First-principles data

- InSr2O3F in P4/nmm: r2SCAN meta-GGA (remark: has imaginary modes) most negative phonon frequency -118 cm⁻¹, high-frequency edge of the phonon DOS 740 cm⁻¹, highest longitudinal-optic mode frequency at the Brillouin zone centre 708 cm⁻¹
- YbCsBr3 in Pm-3m: r2SCAN+rVV10 (remark: has imaginary modes) most negative phonon frequency -21 cm⁻¹, high-frequency edge of the phonon DOS 189 cm⁻¹, highest longitudinal-optic mode frequency at the Brillouin zone centre 189 cm⁻¹
- Rb2KNiF6 in I4/mmm: r2SCAN+U (remark: has imaginary modes) most negative phonon frequency -29 cm⁻¹, high-frequency edge of the phonon DOS 667 cm⁻¹, highest longitudinal-optic mode frequency at the Brillouin zone centre 667 cm⁻¹
- Mo2WSe2S4 in P3m1: r2SCAN+rVV10 (remark: has imaginary modes) most negative phonon frequency -11 cm⁻¹, high-frequency edge of the phonon DOS 466 cm⁻¹
- InAuBa2O4 in P4/mmm: r2SCAN meta-GGA (remark: has imaginary modes) most negative phonon frequency -61 cm⁻¹, high-frequency edge of the phonon DOS 747 cm⁻¹, highest longitudinal-optic mode frequency at the Brillouin zone centre 692 cm⁻¹
- TaLaS4 in I41/amd: r2SCAN+rVV10 (remark: has imaginary modes) most negative phonon frequency -45 cm⁻¹, high-frequency edge of the phonon DOS 484 cm⁻¹
- SrAlNbO5 in C2/c: r2SCAN meta-GGA (remark: has imaginary modes) most negative phonon frequency -10 cm⁻¹, high-frequency edge of the phonon DOS 920 cm⁻¹
- AlLaGeO5 in C2/c: r2SCAN meta-GGA (remark: has imaginary modes) most negative phonon frequency -11 cm⁻¹, high-frequency edge of the phonon DOS 847 cm⁻¹, highest longitudinal-optic mode frequency at the Brillouin zone centre 847 cm⁻¹